With LAK, we obtain for A15 Nb3Ga (space group Pm-3n) a unit cell volume of 145.9 Å³ and a number of formula units Z of 2.
Calculations on Ti6PtAg (space group Pm-3) with mBEEF yield a volume of the unit cell of 128.5 Å³, a number of formula units Z of 1 and a volume per atom of 16.06 Å³.
With DFT-r2SCAN, we obtain for CsCuF4 (space group P4/nmm) a unit-cell volume (24 atoms) of 375.1 Å³ and a volume per atom of 15.63 Å³.
Calculations on PbMg12Zn11Se24 (space group Pm) with HSEsol yield a cell volume V of 1182 Å³ and a number of formula units Z of 1.
Calculations on RbNaMgO2 (space group C2/c) with MACE-MPA-0 (machine-learned potential) yield a unit cell volume (Z = 4) of 330.3 Å³ and a volume per atom of 16.51 Å³.
With MACE-MPA-0+D3(BJ) (machine-learned potential), we obtain for Hg2SO4 (space group P2/c) a unit cell volume of 242.9 Å³, a number of formula units Z of 2 and a volume per atom of 17.35 Å³.
Calculations on Mg4Sn3S7 (space group Imm2) with DFT-r2SCAN yield a cell volume of 587.6 Å³ and a number of atoms in the cell of 28.
Calculations on NbP2O6 (space group Pbca) with DFT-PBEsol yield a unit cell volume of 467.5 Å³, a number of formula units Z of 4 and a volume per atom of 12.99 Å³.
With DFT-PBEsol, we obtain for Na2GaAlO4 (space group C2/m) a unit cell volume of 158.8 Å³ and a number of formula units Z of 2.
With DFT-r2SCAN, we obtain for Zr5Si4 (space group Pnma) a conventional cell volume (Z = 4) of 667.4 Å³.
With MACE-MPA-0 (machine-learned potential), we obtain for ZrNb3C2P2 (space group P3m1) a unit-cell volume (8 atoms) of 112.9 Å³ and a volume per atom of 14.11 Å³.
Calculations on (PHF2)(HPOF2) (space group P-1) with r²SCAN+rVV10 yield a unit-cell volume of 245.5 Å³, a number of formula units Z of 2 and a volume per atom of 13.64 Å³.
With DFT-PBEsol, we obtain for PbSe2 (space group Pbcn) a volume of the unit cell (Z = 4) of 357.9 Å³.
Calculations on HfTi3N4 (space group I4/mmm) with DFT-r2SCAN yield a unit cell volume of 161.6 Å³, a number of formula units Z of 2 and a volume per atom of 10.10 Å³.
Calculations on MgSe (magnesium selenide) (space group P3m1) with DFT-PBEsol yield a unit cell volume of 313.9 Å³ and a number of formula units Z of 6.
Calculations on TaNiCo4 (space group F-43m) with EAM (force field) yield a volume of the conventional unit cell (24 atoms) of 293.3 Å³ and a volume per atom of 12.22 Å³.
With r²SCAN+U, we obtain for RbMoO2 (space group R-3m) a unit cell volume (hexagonal axes) of 177.6 Å³ and a number of formula units Z of 3.
Calculations on Hf2Ti2SnS10 (space group C2/m) with rev-vdW-DF2 yield a volume of the conventional unit cell (30 atoms) of 632.7 Å³.
With DFT-PBEsol, we obtain for BiNbO4 (bismuth niobate) (space group C2) (remark: doubtful: two programs disagree under PBEsol) a volume of the unit cell (Z = 2) of 184.4 Å³.
Calculations on Ba3LaPd3Si20 (space group Pm-3n) with DFT-r2SCAN yield a unit cell volume (Z = 2) of 1106 Å³.
With DFT-r2SCAN, we obtain for W2Ta (space group Cmmm) a unit cell volume of 197.6 Å³ and a number of atoms in the cell of 12.
Calculations on Bi2MgMnO6 (space group P2_1/c) with DFT-r2SCAN yield a conventional cell volume of 232.6 Å³, a number of formula units Z of 2 and a volume per atom of 11.63 Å³.
Calculations on RhIrIn2 (space group Pmmm) with DFT-r2SCAN yield a volume of the conventional unit cell of 66.40 Å³, a number of atoms in the cell of 4 and a volume per atom of 16.60 Å³.
Calculations on Tl2MnNp2Se6 (space group C2/m) with r²SCAN+rVV10 yield a unit-cell volume (Z = 2) of 655.2 Å³.